Simulation summary

When Bi4NiPt (P2/m) is calculated with r2SCAN+rVV10, the ħω_p is 5.75 eV, the vF,rms is 8.18 ×10⁵ m/s, the ρ0λ product is 12.8 ×10⁻¹⁶ Ω m², the minimum plasma frequency is 4.81 eV, the max. plasma freq. is 6.56 eV and the ρ0λ along the best axis is 9.85 ×10⁻¹⁶ Ω m². We ran r²SCAN on AgAl4IrY2 (Amm2) and found that its ħω_p is 3.64 eV, its vF,rms is 5.21 ×10⁵ m/s, its ρ0λ product is 20.9 ×10⁻¹⁶ Ω m², its minimum plasma frequency is 2.44 eV, its max. plasma freq. is 4.79 eV and its ρ0λ along the best axis is 12.5 ×10⁻¹⁶ Ω m².